First-principles data

Compound; Space group; Functional; Magnetic moment [μB per atom]
LiIrPtAl; #216; DFT (r2SCAN); 0.00